At the HSE06+D3 level, AsLiO5Ti [C2/c] shows a calculated least direct gap of 4.44 eV, a calculated band gap with spin-orbit coupling of 4.44 eV, a density of 3.98 g/cm³ and an energy above competing phases of 41 meV/atom. At the HSE06 level, Ba2Bi2O2S3 [C2/m] shows a calculated least direct gap of 2.33 eV, a calculated band gap with spin-orbit coupling of 1.81 eV and a calculated least direct gap with spin-orbit coupling of 1.87 eV. According to r2SCAN+rVV10, BiBr6Tl3 [P2_1/c] has a calculated least direct gap of 2.51 eV and a calculated band gap with spin-orbit coupling of 1.69 eV. According to SCAN, CaO4Sc2 [Pnma] has a calculated least direct gap of 4.03 eV. According to HSE06, BaCa2P2 [P-3m1] has a calculated least direct gap of 2.26 eV. According to HSE06, Sr6PuO8 [Fm-3m] has a calculated least direct gap of 3.68 eV. According to HSE06, AmCl6LiRb2 [Fm-3m] has a calculated least direct gap of 3.10 eV. According to HSE06, Cl8KPuZn2 [R-3] has a calculated least direct gap of 3.69 eV. According to GW (G0W0 from r2SCAN), Ag2HgGeTe3S [Cm] has a calculated least direct gap of 0.71 eV, a quasiparticle weight at valence top of 0.72, a quasiparticle weight at conduction bottom of 0.74, a calculated band gap with spin-orbit coupling of 0.63 eV and a calculated least direct gap with spin-orbit coupling of 0.63 eV. According to HSE06, BaFeO6Rh [P312] has a calculated least direct gap of 1.77 eV. According to HSE06, Al4Ga2O9 [P3c1] has a calculated least direct gap of 6.56 eV. According to r2SCAN+rVV10, MgPo2Tl2 [Ibam] has a calculated least direct gap of 1.16 eV and a calculated band gap with spin-orbit coupling of 0.71 eV. At the HSE06 level, CdS2Zn [Cm] shows a calculated least direct gap of 2.55 eV and a calculated band gap with spin-orbit coupling of 2.54 eV. At the r2SCAN level, BiCaLaO6Sr [Pc] shows a calculated least direct gap of 3.15 eV and a calculated band gap with spin-orbit coupling of 2.95 eV. At the HSE06 level, K2NaSmCl6 [P21/c] (remark: 4f levels left out) shows a calculated least direct gap of 6.72 eV. At the HSE06 level, Bi4MgO9 [P2/c] shows a calculated least direct gap of 2.56 eV. At the GW (G0W0 from r2SCAN) level, Pb(OH)Br [Pnma] shows a calculated least direct gap of 4.92 eV, a quasiparticle weight at valence top of 0.78, a quasiparticle weight at conduction bottom of 0.82, a calculated band gap with spin-orbit coupling of 4.52 eV and a calculated least direct gap with spin-orbit coupling of 4.54 eV. According to HSE06, Cr2Rb3ScSe6 [C2/m] has a calculated least direct gap of 2.08 eV. According to HSE06, K3Mg2Se6U [C2/m] has a calculated least direct gap of 2.28 eV. According to r2SCAN+rVV10, AlTe [R-3m] has a calculated least direct gap of 2.00 eV and a calculated band gap with spin-orbit coupling of 1.15 eV. At the r2SCAN level, CuFeKS2 [I-4m2] shows a calculated least direct gap of 0.64 eV. At the HSE06 level, Cl6CsI [C2/c] shows a calculated least direct gap of 3.13 eV, a calculated band gap with spin-orbit coupling of 2.65 eV and a calculated least direct gap with spin-orbit coupling of 2.79 eV. According to BEEF-vdW, antifluorite Na2S [Fm-3m] has a calculated least direct gap of 2.55 eV. Experimentally, GeO2 (P3121) has a band gap of 6.6 eV (hexagonal, quartz type). At the HSE06 level, α-quartz GeO2 [P3121] shows a calculated least direct gap of 5.53 eV.